DFT results

SrPt4Bi12 (space group Im-3) by r2SCAN+rVV10 -> interband ε2 (0.5 eV) 99, interband ε2 (0.75 eV) 47, interband ε2 (1 eV) 31, interband ε2 (1.25 eV) 35, interband ε2 (1.5 eV) 35, interband ε2 (2 eV) 23
Ti8Ga2C3N3 (space group P-3m1) by DFT-r2SCAN -> mean Bader charge (Ti) 1.65 e, mean Bader charge (Ga) -0.97 e, mean Bader charge (C) -1.90 e, mean Bader charge (N) -1.86 e
C18H15N3O (space group P21) by r2SCAN+rVV10 -> electrons per atom (filled shells, C 2p) 2.8, band centre from the valence band top (filled shells, C 2p) -5.11 eV, electrons per atom (filled shells, H 1s) 0.7, band centre from the valence band top (filled shells, H 1s) -6.05 eV, electrons per atom (filled shells, O 2p) 4.1, band centre from the valence band top (filled shells, O 2p) -4.84 eV
La2Au2Sb (space group P4/mbm) by r2SCAN+rVV10 -> formation energy -0.99 eV per atom
Ni2Ru3 (space group R-3m), in the Ni2Cu3 lattice by rev-vdW-DF2 -> density of states within about 0.2 eV of the Fermi level 1.247 states/eV per atom
amorphous Lu0.6Sr0.4O0.79N0.34 on GaN by dielectric-dependent PBE0 (remark: a learned potential made the glass) -> theoretical insulator gap 3.030 eV
Y6Pd2Au (space group Immm) by DFT-r2SCAN -> colour CIELAB (L*) 80, colour CIELAB (a*) 0.00, colour CIELAB (b*) 4, colour CIELAB (C*) 4
melt-quenched amorphous germanium-antimony-tellurium-sulfur (33 at.% Ge, 26 at.% Sb, 30 at.% Te and 11 at.% S) by r2SCAN+rVV10 (remark: a learned potential made the glass) -> density 5.413 g/cm³, Young's modulus 30.793 GPa, mean coordination 2.990, mean bond length 2.675 Å, formation energy 0.028 eV/atom
Ti2WO6 (space group C2/m), Ti and W on each other's sites, charge: 0 by r2SCAN+U -> energy to exchange two nearby atoms 0.47 eV
2H-WTe2 (space group P63/mmc), 2D form, number of layers: 2 by rev-vdW-DF2 -> theoretical smallest direct gap 1.066 eV
In7Ga24AsO48 (space group Cm) by B3LYP -> theoretical band gap 2.57 eV
Zr5Si3N (space group P63/mcm), Ge on the Si site, 1-in-12 replacement by DFT-r2SCAN -> density of states within about 0.4 eV of the Fermi level 0.411 states/eV per atom
InSbTe4 (space group C2/m) by r2SCAN+rVV10 -> elastic constant (C11) 82.5 GPa, elastic constant (C12) 58.7 GPa, elastic constant (C13) 23.6 GPa, elastic constant (C22) 90.5 GPa, elastic constant (C23) 26.0 GPa, elastic constant (C33) 55.3 GPa
(010) HgCdO2 surface (space group C2/m) by DFT-r2SCAN -> surface energy 0.65 J/m²
MnGeS3 (space group P21/c) by r2SCAN+rVV10 -> nearest neighbours (Ge–S) 2.21 Å, nearest neighbours (Mn–S) 2.44 Å
LaPuBr5 (space group P21/m) by r2SCAN+rVV10 -> electrons per atom (filled shells, La 5d) 1.7, electrons per atom (filled shells, La 4f) 0.2, band centre from the valence band top (filled shells, La 4f) -3.52 eV, electrons per atom (filled shells, Pu 6d) 1.6, electrons per atom (filled shells, Pu 5f) 5.6, band centre from the valence band top (filled shells, Pu 5f) -0.66 eV
CoPtNiSi3 (space group R3m), (11-20) surface, 7.4 Å film by DFT-PBEsol -> theoretical band gap 0.00 eV
UAuGa (space group P63/mmc) by DFT-r2SCAN -> sizes of spin moments (with spin-orbit coupling, U) 2.38 μB
Mg4HfN4 (space group R-3m) by DFT-r2SCAN -> formation energy -1.14 eV per atom
LiPbPuBr6 (space group P-31c) by r2SCAN+U -> mean Bader charge (Li) 0.92 e, mean Bader charge (Pb) 1.26 e, mean Bader charge (Pu) 1.96 e, mean Bader charge (Br) -0.69 e
La2Pt4Zn3Al (space group P-4m2) by DFT-r2SCAN -> bulk modulus 122 GPa
In4Ga3P7 (space group R3m) by DFT-r2SCAN -> density 4.491 g/cm³, mean distance to the nearest neighbour 2.436 Å, lattice constant a 4.037 Å, lattice constant c 69.55 Å, mean distance from the P site to its 4 nearest neighbours 2.478 Å
Ba3LaAg4 (space group P4/mmm) by DFT-r2SCAN -> formation energy -0.23 eV per atom
BaSiS3 (space group C2/c), at T = 300 K by r2SCAN+rVV10 -> frequency below which heat is carried (50%) 26 cm-1, frequency below which heat is carried (90%) 53 cm-1